Cu$_2$Pt$_3$Sc$_2$ in C2/m by DFT (r2SCAN) => closest Pt–Cu contact distance 2.55 angstrom, closest Sc–Pt contact distance 2.68 angstrom
Co$_2$La$_2$Zn in C2/c by DFT (r2SCAN) => distance between nearest cobalt atoms 2.42 angstrom, closest Co–Zn contact distance 2.59 angstrom, closest La–Co contact distance 2.73 angstrom
ClFOSr$_2$ in C2/m by DFT (r2SCAN) => closest Sr–O contact distance 2.26 angstrom, closest Sr–F contact distance 2.42 angstrom, closest Sr–Cl contact distance 3.05 angstrom
F$_{10}$Mg$_3$Rb$_4$ in I4/mmm by DFT (r2SCAN) => closest Mg–F contact distance 1.99 angstrom, closest Rb–F contact distance 2.85 angstrom
AsLiNpO$_6$ in P$\bar{1}$ by r²SCAN+U => closest As–O contact distance 1.67 angstrom, closest Np–O contact distance 1.76 angstrom, closest Li–O contact distance 2.02 angstrom
ScMnAl5 in P4/mmm by DFT (r2SCAN) => closest Mn–Al contact distance 2.50 angstrom, distance between nearest aluminum atoms 2.69 angstrom, closest Sc–Al contact distance 2.90 angstrom
FePd$_{14}$Zn in Amm2 by DFT (r2SCAN) => closest Fe–Pd contact distance 2.64 angstrom, closest Pd–Zn contact distance 2.64 angstrom, distance between nearest palladium atoms 2.70 angstrom
Tl4InSbCl12 in P4/mmm by r²SCAN+rVV10 => closest Sb–Cl contact distance 2.39 angstrom, closest In–Cl contact distance 2.50 angstrom, closest Tl–Cl contact distance 3.29 angstrom
PbNbF6 in C2/m by DFT (r2SCAN) => closest Nb–F contact distance 1.98 angstrom, closest Pb–F contact distance 2.46 angstrom
Br$_6$CaCsPu in P$\bar{3}$1c by r²SCAN+rVV10 => closest Pu–Br contact distance 2.88 angstrom, closest Ca–Br contact distance 2.89 angstrom, closest Cs–Br contact distance 3.55 angstrom
C$_{15}$H$_{19}$NO$_3$S in P$\bar{1}$ by r²SCAN+rVV10 => closest H–N contact distance 1.02 angstrom, closest C–H contact distance 1.08 angstrom, closest C–O contact distance 1.21 angstrom, distance between nearest carbon atoms 1.39 angstrom, closest C–N contact distance 1.46 angstrom, closest C–S contact distance 1.80 angstrom
Rb3MoF6 in P21/c by r²SCAN+U => closest Mo–F contact distance 2.07 angstrom, closest Rb–F contact distance 2.70 angstrom
K2MnTe2 in Ibam by r²SCAN+rVV10 => closest Mn–Te contact distance 2.73 angstrom, closest K–Te contact distance 3.50 angstrom
CaO$_6$RuTi in P$\bar{3}$ by DFT (r2SCAN) => closest Ru–O contact distance 1.87 angstrom, closest Ti–O contact distance 1.88 angstrom, closest Ca–O contact distance 2.36 angstrom
Zr8FeIr3 in C222 by DFT (r2SCAN) => closest Zr–Fe contact distance 2.75 angstrom, closest Zr–Ir contact distance 2.77 angstrom
AsMn$_3$Pd$_{12}$ in P4/mmm by DFT (r2SCAN) => closest Mn–Pd contact distance 2.75 angstrom, distance between nearest palladium atoms 2.75 angstrom, closest Pd–As contact distance 2.76 angstrom
FeHfSb in P$\bar{6}$2m by DFT (r2SCAN) => closest Fe–Sb contact distance 2.63 angstrom, closest Hf–Sb contact distance 2.86 angstrom
IrRu$_5$W$_2$ in I4/mmm by DFT (r2SCAN) => closest Ru–Ir contact distance 2.71 angstrom, distance between nearest ruthenium atoms 2.71 angstrom, closest W–Ru contact distance 2.71 angstrom
Rh$_2$S$_6$SnTl$_2$ in P$\bar{3}$1m by DFT (r2SCAN) => closest Rh–S contact distance 2.40 angstrom, closest Sn–S contact distance 2.56 angstrom, closest Tl–S contact distance 3.21 angstrom
Ag$_2$Pd$_3$Y in Cmmm by DFT (r2SCAN) => closest Pd–Ag contact distance 2.82 angstrom, closest Y–Pd contact distance 2.87 angstrom
AgLa$_2$O$_6$Pd in P$\bar{1}$ by DFT (r2SCAN) => closest Pd–O contact distance 2.01 angstrom, closest Ag–O contact distance 2.12 angstrom, closest La–O contact distance 2.40 angstrom
La3CoGa in C2/m by DFT (r2SCAN) => closest La–Co contact distance 2.34 angstrom, distance between nearest gallium atoms 2.59 angstrom, closest La–Ga contact distance 3.20 angstrom
Cu$_2$Ti in Cmcm by DFT (r2SCAN) => distance between nearest copper atoms 2.57 angstrom, closest Ti–Cu contact distance 2.58 angstrom
BSc$_4$Se$_3$ in Cmmm by DFT (r2SCAN) => closest Sc–B contact distance 2.40 angstrom, closest Sc–Se contact distance 2.69 angstrom
Na$_2$PaSe$_3$ in C2/m by r²SCAN+rVV10 => closest Pa–Se contact distance 2.86 angstrom, closest Na–Se contact distance 2.93 angstrom
BaSr14Ca in P4/mmm by DFT (r2SCAN) => closest Sr–Ca contact distance 4.09 angstrom, distance between nearest strontium atoms 4.11 angstrom, closest Ba–Sr contact distance 4.21 angstrom
GeH$_2$K$_3$NO$_3$ in P$\bar{1}$ by DFT (r2SCAN) => closest N–H contact distance 1.03 angstrom, closest Ge–O contact distance 1.75 angstrom, closest K–O contact distance 2.62 angstrom
B$_4$Mo$_3$Ti in Amm2 by DFT (r2SCAN) => distance between nearest boron atoms 1.82 angstrom, closest Mo–B contact distance 2.32 angstrom, closest Ti–B contact distance 2.32 angstrom
MoCrRh4 in Amm2 by DFT (r2SCAN) => distance between nearest rhodium atoms 2.66 angstrom, closest Cr–Rh contact distance 2.67 angstrom, closest Mo–Rh contact distance 2.68 angstrom
EuHfO3 in Imma by DFT (r2SCAN) => closest Hf–O contact distance 2.08 angstrom, closest Eu–O contact distance 2.48 angstrom
Cd$_2$KSb$_3$Sr$_2$ in Pnma by r²SCAN+rVV10 => closest Cd–Sb contact distance 2.83 angstrom, closest Sr–Sb contact distance 3.31 angstrom, closest K–Sb contact distance 3.41 angstrom
N$_4$Ti$_6$Zn in Cmcm by DFT (r2SCAN) => closest Ti–N contact distance 2.00 angstrom, closest Zn–Ti contact distance 2.54 angstrom